| Formula | Symmetry | Functional | Calculated E_LUMO − E_HOMO [eV] |
|---|---|---|---|
| As2GaIn3Sb2 | Pmm2, #25 | r2SCAN+SOC | 0.035 |